Calculated properties

Task: estimate the DFT-r2SCAN result for NaLi2CoH6 (sodium lithium cobalt hydride) [P-3m1, #164].
Answer: m_e* 0.70 mₑ